At the PBE0 level, Zr on La's site next to interstitial H in hexagonal La2O3 in P-3m1 shows a transition level above valence band (+2/0) of 3.75 eV and a transition level above valence band (0/-2) of 5.27 eV.